Simulation summary

| crystal | space group | theory | result |
|---|---|---|---|
| Al$_{3}$V$_{2}$TaSi$_{3}$ | C2, no. 5 | GGA-PBE | bulk modulus K 146 GPa |
| antifluorite K$_{2}$Te | - | PBE0@PBE | calculated energy band gap 3.66 eV |